Calculated properties

Formula  Symmetry  Functional  Remark  Result
orthorhombic Ga$_5$As$_4$P  Imm2  HSE06  -  volume of the unit cell 448.1 Å³; number of formula units Z 2
orthorhombic FeWB  Pnma  r2SCAN  -  volume of the unit cell 125.5 Å³; number of atoms in the cell 12; volume per atom 10.46 Å³
hexagonal tantalum diboride  -  r2SCAN  -  volume of the unit cell 27.33 Å³; number of formula units Z 1
cubic AlRuFeTa  F$\bar{4}$3m  r2SCAN  -  volume of the unit cell (16 atoms) 218.6 Å³
alpha-SrUO$_4$  -  PET-OMat-S (machine-learned potential)  -  volume of the unit cell (hexagonal axes, 18 atoms) 252.4 Å³
trigonal Hg$_2$Mn$_2$SeTe$_3$  P3m1  PBEsol  not the ground state  volume of the unit cell 247.8 Å³; number of formula units Z 1
triclinic Mg$_5$SrSeS$_5$  P1  r2SCAN  -  volume of the unit cell (Z = 1) 236.3 Å³
tetragonal Sn$_3$InNi$_4$La$_2$  P$\bar{4}$m2  r2SCAN  -  volume of the unit cell (Z = 1) 203.4 Å³
rhombohedral Ti$_2$CdMgO$_6$  R3  PBE  -  volume of the unit cell (hexagonal axes) 339.6 Å³; number of formula units Z 3
tetragonal CdCs$_2$Cl$_3$I  I4mm  LDA  -  volume of the unit cell (14 atoms) 477.3 Å³; volume per atom 34.09 Å³
triclinic Ga$_3$InTe$_4$I$_4$  P1  r²SCAN+D3(BJ)  -  volume of the unit cell 440.1 Å³; number of atoms in the cell 12; volume per atom 36.68 Å³
rhombohedral Nb$_3$C$_2$  R$\bar{3}$m  r2SCAN  -  volume of the unit cell (hexagonal axes, Z = 3) 194.7 Å³
2H-CuScO2  P63/mmc  LDA  -  volume of the unit cell (Z = 2) 97.86 Å³
orthorhombic Mg$_4$Te$_3$Se  Pmm2  r²SCAN+rVV10  -  volume of the unit cell 251.0 Å³; number of formula units Z 1
cubic yttrium(III) oxide  Ia$\bar{3}$  PBEsol  -  volume of the unit cell (Z = 16) 1172 Å³
orthorhombic AlBa$_2$Ge$_2$  Immm  r2SCAN  -  volume of the unit cell (Z = 2) 300.9 Å³
Hf2SnSb3  P-4m2  r²SCAN+rVV10  -  volume of the unit cell (Z = 1) 141.2 Å³
monoclinic La$_8$P$_4$S$_3$  C2/m  BEEF-vdW  -  volume of the unit cell 850.8 Å³; number of atoms in the cell 30; volume per atom 28.36 Å³
RuPtAgAl  F-43m  BLYP  -  volume of the unit cell 257.1 Å³; number of atoms in the cell 16; volume per atom 16.07 Å³
YTaN2O  P4mm  WC  doubtful: it relaxed to a cell whose proportions differ from the given one's by over 8%  volume of the unit cell 66.52 Å³; number of atoms in the cell 5
monoclinic Pt$_2$La$_2$IBr  C2/m  rVV10  -  volume of the unit cell 764.9 Å³; number of formula units Z 4
Ga2GeSiO7  Cm  PBE  -  volume of the unit cell 252.4 Å³; number of formula units Z 2
MgAu2F8  C2/m  rVV10  -  volume of the unit cell 309.9 Å³; number of formula units Z 2
HfMoZr4N6  Pm  r²SCAN+rVV10  -  volume of the unit cell 139.0 Å³; number of formula units Z 1
monoclinic Sn$_4$AuSb  C2/c  PBEsol  -  volume of the unit cell 614.0 Å³; number of formula units Z 4
HfTi3O8  C222  PBE  -  volume of the unit cell 295.0 Å³; number of formula units Z 2
tetragonal ZnPtIrZr  I$\bar{4}$m2  PET-OMAD-S (machine-learned potential)  -  volume of the unit cell 124.7 Å³; number of atoms in the cell 8
monoclinic Zn$_{11}$CuSr  C2/m  r2SCAN  -  volume of the unit cell 405.3 Å³; number of atoms in the cell 26
orthorhombic Pt$_4$SiGe$_3$  Pmm2  PET-MAD-S 1.6 (machine-learned potential)  -  volume of the unit cell 160.8 Å³; number of atoms in the cell 8
tetragonal CrBaS$_2$  P4/nmm  r²SCAN+rVV10  -  volume of the unit cell 191.6 Å³; number of atoms in the cell 8; volume per atom 23.95 Å³
orthorhombic CoLaCa  Cmcm  r2SCAN  -  volume of the unit cell 376.0 Å³; number of atoms in the cell 12
cubic InPdRuCd  F$\bar{4}$3m  WC  -  volume of the unit cell (16 atoms) 266.2 Å³; volume per atom 16.64 Å³